Calculated properties

Task: estimate the PET-OMAD-S (machine-learned potential) result for NaBC (P-6m2).
Answer: cell volume 28.42 Å³, number of formula units Z 1 and volume per atom 9.473 Å³

Q: What does r²SCAN+rVV10 give for potassium palladium selenide (KPd₃Se₃) (Imma)?
A: The cell volume is 670.9 Å³ and the number of formula units Z is 4.

Q: What does PBE give for Cu3Au-type Cu₃Pd?
A: The unit cell volume (4 atoms) is 51.50 Å³.

Q: What does PBEsol give for AcNiC2 (Amm2)?
A: The cell volume V (Z = 2) is 116.3 Å³ and the volume per atom is 14.54 Å³.